First-principles data

r2SCAN+U run on BaTb2Mn2O7 [C2/m] finished: site-projected moment m(Mn), neglecting 4f moments = 3.49 μB